[r2SCAN+rVV10] GeSiTe3 [P-31m], neutral Si vacancy, Si-rich: formation energy = 1.44 eV
[r2SCAN meta-GGA] CuAlSn2As4 [I-4], neutral Cu vacancy, Cu-rich: formation energy = 0.78 eV
[vdW-DF-cx] Ca2Pt3PdAl4 [P-4m2], neutral Pt vacancy (4-fold site), 40-atom cell, from the pure elements (remark: doubtful: it includes the strain energy of another functional's geometry): formation energy = 2.15 eV
[r2SCAN meta-GGA] In3GaO6 [R-3], neutral oxygen vacancy (VO), at (0.02, 0.2, 0.4), Wyckoff 18f, μ_O at the O-rich limit: formation energy = 4.38 eV